First-principles data

crystal	method	remark	result
cobalt-yttrium metallic glass (84 at.% Co and 16 at.% Y)	DFT (r2SCAN)	a learned potential made the glass	harmonic heat capacity (100 K) 0.237 J/(g K); harmonic heat capacity (150 K) 0.306 J/(g K); harmonic heat capacity (200 K) 0.339 J/(g K); harmonic heat capacity (250 K) 0.356 J/(g K); harmonic heat capacity (300 K) 0.366 J/(g K); harmonic heat capacity (400 K) 0.377 J/(g K)
a-Si26.2B11.8Ca4.2O24.2N33.5	r²SCAN+rVV10	a learned potential made the glass	harmonic heat capacity (500 K) 1.00 J/(g K); harmonic heat capacity (600 K) 1.08 J/(g K)
a-Al30.8Hf6.8Sr2.4O55.8N4.2	r²SCAN+rVV10	a learned potential made the glass	harmonic heat capacity (500 K) 0.657 J/(g K); harmonic heat capacity (600 K) 0.689 J/(g K)
a-SiC1.632 (2.567 g/cc)	r²SCAN+rVV10	a learned potential made the glass	harmonic heat capacity (100 K) 0.172 J/(g K); harmonic heat capacity (150 K) 0.344 J/(g K); harmonic heat capacity (200 K) 0.507 J/(g K); harmonic heat capacity (250 K) 0.648 J/(g K); harmonic heat capacity (300 K) 0.766 J/(g K); harmonic heat capacity (400 K) 0.941 J/(g K)
amorphous germanium-tellurium-sulfur (5 at.% Ge, 52 at.% Te and 43 at.% S)	r²SCAN+rVV10	a learned potential made the glass	harmonic heat capacity (100 K) 0.206 J/(g K); harmonic heat capacity (150 K) 0.242 J/(g K); harmonic heat capacity (200 K) 0.261 J/(g K); harmonic heat capacity (250 K) 0.272 J/(g K); harmonic heat capacity (300 K) 0.279 J/(g K); harmonic heat capacity (400 K) 0.287 J/(g K)
a-SiC1.041 (2.469 g/cc)	r²SCAN+rVV10	a learned potential made the glass; the glass is under strong stress	harmonic heat capacity (100 K) 0.178 J/(g K); harmonic heat capacity (150 K) 0.360 J/(g K); harmonic heat capacity (200 K) 0.528 J/(g K); harmonic heat capacity (250 K) 0.668 J/(g K); harmonic heat capacity (300 K) 0.780 J/(g K); harmonic heat capacity (400 K) 0.934 J/(g K)
a-Zn-Ga-Sn-O (cation ratio Zn:Ga:Sn = 69:19:12)	r²SCAN+rVV10	a learned potential made the glass	harmonic heat capacity (500 K) 0.545 J/(g K); harmonic heat capacity (600 K) 0.561 J/(g K)
a-Si22.6Al9.3B8.5O35.8N23.9	r²SCAN+rVV10	a learned potential made the glass	harmonic heat capacity (100 K) 0.215 J/(g K); harmonic heat capacity (150 K) 0.376 J/(g K); harmonic heat capacity (200 K) 0.521 J/(g K); harmonic heat capacity (250 K) 0.646 J/(g K); harmonic heat capacity (300 K) 0.751 J/(g K); harmonic heat capacity (400 K) 0.911 J/(g K)